Computed values

LiNiPtSb (space group P4/nmm), (113) surface, no spin; PBEsol; surface formation energy: 0.99 J m-2
KBa6Ag3Te14 (space group P6_3/mcm), (0001)-oriented surface; r²SCAN+rVV10; surface formation energy: 0.54 J m-2
Mg2Ni3Cu (space group R-3m), (21-31)-oriented surface, treated as non-magnetic; r2SCAN; surface formation energy: 1.76 J m-2
Ni2FeO4 (space group Fd-3m), (100)-oriented surface; r2SCAN; surface formation energy: 1.32 J m-2